{"formula": "LiMgLa₂Co₂Si₄", "sg": "C222", "xc": "r2SCAN+rVV10", "magnetization M [Bohr magnetons per atom]": 0.31}
{"formula": "CuHgGaTe₃", "sg": "Cm", "xc": "r2SCAN+rVV10", "magnetization M [Bohr magnetons per atom]": 0.00}